Calculations on Cd3Be2Se4Te [Imm2] with r2SCAN meta-GGA yield a volume per atom of 24.5 Å^3/atom.
Calculations on BiOF (bismuth oxyfluoride) [R-3m] with DFT (PBEsol) (remark: doubtful) yield an orientationally averaged effective hole mass (harmonic average) of 1.621 mₑ.
With r2SCAN meta-GGA, we obtain for Ba2Ca2OSe2F2 [I4/mmm] a minimum calcium–oxygen bond distance d_min of 2.28 Å, a minimum barium–fluorine bond distance d_min of 2.67 Å and a minimum calcium–selenium bond distance d_min of 3.02 Å.
Calculations on PtZnGa intermetallic [P42/mmc] with r2SCAN meta-GGA yield a minimum platinum–gallium bond distance d_min of 2.56 Å and a minimum platinum–zinc bond distance d_min of 2.56 Å.